Simulation summary

[PBEsol] chalcopyrite zinc silicon phosphide (I4̄2d), -2% uniaxial strain along [110]: frequency of the lowest Γ-point optical mode (negative values denote imaginary frequencies) = 99.20 1/cm
[optB88-vdW] Ta-Au compound TaAu (P4/nmm): frequency of the lowest Γ-point optical mode (negative values denote imaginary frequencies) = 41.28 1/cm
[PET-OMat-S (machine-learned potential)] Mg2TiCu (I4/mmm): frequency of the lowest Γ-point optical mode (negative values denote imaginary frequencies) = 72.58 1/cm
[PBEsol] CdBeZn2S4 (P3m1), +6.75% shear strain between [1-100] and [0001]: frequency of the lowest Γ-point optical mode (negative values denote imaginary frequencies) = 41.73 1/cm, mean electronic dielectric constant ε∞ = 6.000, directionally averaged long-wavelength refractive index = 2.450
[PET-MAD-S 1.6 (machine-learned potential)] gold copper titanium sulfide (Au₂Cu₂TiS₄) (I4̄2m): frequency of the lowest Γ-point optical mode (negative values denote imaginary frequencies) = -64.55 1/cm
[PBEsol] YCd2NbO6 (R3): frequency of the lowest Γ-point optical mode (negative values denote imaginary frequencies) = 74.69 1/cm, mean electronic dielectric constant ε∞ = 5.310, directionally averaged long-wavelength refractive index = 2.304, double refraction (ne − no) = -0.081
[PBEsol] magnesium mercury zinc sulfide (Mg₂HgZn₂S₅) (I4̄m2), at 1.5 GPa: frequency of the lowest Γ-point optical mode (negative values denote imaginary frequencies) = 31.90 1/cm, mean electronic dielectric constant ε∞ = 5.777, directionally averaged long-wavelength refractive index = 2.404, double refraction (ne − no) = -0.074
[GFN1-xTB (tight binding)] As1 B2 N1 (P4̄m2), at 8 GPa: frequency of the lowest Γ-point optical mode (negative values denote imaginary frequencies) = 313.5 1/cm
[rVV10] Sc₂CH₂ (P3̄m1): frequency of the lowest Γ-point optical mode (negative values denote imaginary frequencies) = 207.0 1/cm
[r2SCAN] BeCdZn3Se5 (Imm2): frequency of the lowest Γ-point optical mode (negative values denote imaginary frequencies) = 40.56 1/cm, mean electronic dielectric constant ε∞ = 6.296, directionally averaged long-wavelength refractive index = 2.509
[r2SCAN] Hf-Au compound Hf₅Au (P4/mmm): frequency of the lowest Γ-point optical mode (negative values denote imaginary frequencies) = 56.18 1/cm
[MACE-MPA-0 (machine-learned potential)] magnesium cadmium zinc sulfide (Mg₂CdZnS₄) (Cm): frequency of the lowest Γ-point optical mode (negative values denote imaginary frequencies) = 52.37 1/cm